ordered In0.5Ga0.5Te (space group R-3m, No. 166) by vdW-DF-cx -> cell volume V (hexagonal axes) 337.5 Å³, number of atoms in the cell 12, volume per atom 28.13 Å³
NiIrO4 (space group P2/c, No. 13) by r²SCAN -> cell volume V 119.9 Å³, number of formula units Z 2, volume per atom 9.990 Å³